Computed values

When ZrMoRu (space group #107) is calculated with DFT-PBEsol, the unit cell volume is 98.78 Å³, the number of atoms in the cell is 6 and the volume per atom is 16.46 Å³.
We ran DFT-PBE on In8N5Sb3 (space group #6) and found that its unit cell volume (Z = 1) is 380.7 Å³.